First-principles data

formula & symmetry & theory & volume of the unit cell (10 atoms) [Å³] \\
\hline
orthorhombic Sc$_{2}$SeS$_{2}$ & Immm, no. 71 & HSE06 hybrid DFT & 228.0 \\